DFT results

DFT (r2SCAN) predicts that Sr$_2$NiMoO$_6$ [I4/m, no. 87] has a volume of the conventional unit cell (Z = 2) of 243.1 Å³.

r2SCAN+rVV10 gives KSrPmBr$_6$ [P-31c, no. 163] a volume of the conventional unit cell (Z = 2) of 679.9 Å³.

DFT (PBEsol) predicts that BaRhSi$_3$ [I4mm, no. 107] has a volume of the conventional unit cell (Z = 2) of 188.0 Å³.

DFT (r2SCAN) predicts that TiTa$_5$C$_6$ [C2/m, no. 12] has a volume of the conventional unit cell of 263.0 Å³ and a number of formula units Z of 2.

DFT-LDA gives WTa$_2$S$_5$Te [P3m1, no. 156] a volume of the conventional unit cell (9 atoms) of 167.0 Å³ and a volume per atom of 18.56 Å³.

hybrid DFT (HSE06) gives LiBi2NbO6 [R3] a volume of the conventional unit cell (hexagonal axes, Z = 3) of 407.6 Å³.

GFN1-xTB (tight binding) predicts that V$_3$C [Pmmn, no. 59] has a volume of the conventional unit cell of 93.72 Å³ and a number of formula units Z of 2.

hybrid DFT (HSE06) gives 2H-ScCuO2 [P63/mmc] a volume of the conventional unit cell of 103.0 Å³, a number of formula units Z of 2 and a volume per atom of 12.87 Å³.